- Na<sub>2</sub>BaH<sub>3</sub>Br (I4mm): DFT-r2SCAN unit cell volume 283.1 Å³, number of atoms in the cell 14, volume per atom 20.22 Å³
- Sc<sub>2</sub>TaNbO<sub>8</sub> (P2): DFT-PBEsol unit cell volume 137.7 Å³, number of atoms in the cell 12
- Hf<sub>3</sub>Te<sub>2</sub> (I4/mmm): optPBE-vdW volume of the unit cell (10 atoms) 257.5 Å³
- MnFeCo<sub>2</sub>Ni<sub>6</sub> (Pm): DFT-r2SCAN cell volume V 109.9 Å³, number of formula units Z 1
- TaReS<sub>3</sub>Te (P3m1): DFT (LDA) volume of the conventional unit cell (6 atoms) 110.2 Å³
- Li2AgLaCl6 (R3): DFT-r2SCAN cell volume (hexagonal axes) 705.3 Å³, number of atoms in the cell 30, volume per atom 23.51 Å³
- MgPdF<sub>4</sub> (I4/mcm): DFT-r2SCAN cell volume 270.5 Å³, number of formula units Z 4
- ZrTaC<sub>2</sub> (P4/mmm): DFT-PBEsol unit-cell volume 46.99 Å³, number of atoms in the cell 4
- AgCoAsO<sub>4</sub> (I-4): r2SCAN+U volume of the conventional unit cell 214.9 Å³, number of formula units Z 2
- ScIn<sub>2</sub>AlO<sub>6</sub> (R3): DFT-PBEsol cell volume V (hexagonal axes, Z = 3) 339.4 Å³
- Fe<sub>3</sub>Ir<sub>4</sub>Ga (P4/mmm): DFT-r2SCAN unit cell volume (8 atoms) 108.2 Å³
- CuAuRe2O8 (I-4): DFT-r2SCAN unit cell volume (24 atoms) 314.1 Å³
- K<sub>4</sub>Ta<sub>3</sub>NbO<sub>12</sub> (Im-3m): DFT-r2SCAN unit cell volume 510.5 Å³, number of formula units Z 2
- YSF (C2/m): PET-MAD-S 1.6 (machine-learned potential) cell volume V (Z = 4) 232.7 Å³
- Mn<sub>3</sub>Co<sub>4</sub>Sn (Im-3m): DFT-PBE cell volume V 201.3 Å³, number of formula units Z 2
- CaCoPH (R-3m): DFT-r2SCAN cell volume V (hexagonal axes) 344.4 Å³, number of atoms in the cell 24
- BaInAl (I4/mmm): DFT-PBEsol unit cell volume (Z = 4) 363.6 Å³, volume per atom 30.30 Å³
- Ta4SnC2P (P-6m2): MS-B86bl unit cell volume 116.0 Å³, number of atoms in the cell 8
- Sc4Rh8TlInAl2 (I4/mmm): PET-OMAD-S (machine-learned potential) unit-cell volume (32 atoms) 493.0 Å³, volume per atom 15.41 Å³
- AgInS<sub>2</sub> (C2/m): DFT-HSE06 cell volume V 193.4 Å³, number of formula units Z 2
- BaPtZn<sub>3</sub> (Pm-3m): MACE-MPA-0 (machine-learned potential) unit cell volume 122.1 Å³, number of formula units Z 1
- Ba3Lu2O6 (I4/mmm): DFT-r2SCAN volume of the conventional unit cell 395.8 Å³, number of atoms in the cell 22
- La<sub>9</sub>Co<sub>2</sub>Sn<sub>3</sub> (P-3m1): DFT-PBEsol cell volume V 403.3 Å³, number of formula units Z 1
- InGeO (Cmme): DFT-r2SCAN unit cell volume 2896 Å³, number of formula units Z 48